DFT results

CsPbLuF6 (space group P-1) | GGA-PBE | unit-cell volume (Z = 2): 317.2 Å³ | volume per atom: 17.62 Å³
Mg2GaPN4 (space group Pc) | r2SCAN+rVV10 | unit cell volume: 175.2 Å³ | number of formula units Z: 2
Cs3Pr2ScSe6 (space group C2/m) | r2SCAN+rVV10 | unit cell volume: 786.0 Å³ | number of atoms in the cell: 24 | volume per atom: 32.75 Å³
rock-salt RbCl (space group Fm-3m) | DFT-LDA | unit cell volume: 259.0 Å³ | number of atoms in the cell: 8
MnFe3In3GaO12 (space group Cmcm) | r2SCAN+U | volume of the unit cell: 918.4 Å³ | number of atoms in the cell: 80
Ba4Mg3In2 (space group C2/m) | r²SCAN | conventional cell volume (18 atoms): 704.2 Å³
EuMn2P2 (space group P-3m1) | r²SCAN (remark: doubtful) | volume of the unit cell (Z = 1): 102.7 Å³
HfTiNi2W2 (space group Imm2) | PET-OMat-S (machine-learned potential) | volume of the conventional unit cell: 187.3 Å³ | number of formula units Z: 2 | volume per atom: 15.61 Å³